DFT results

We ran GGA-PBEsol on La₃Cr₂N₆ [I4/mmm, no. 139] and found that its unit-cell volume (Z = 2) is 286.4 Å³.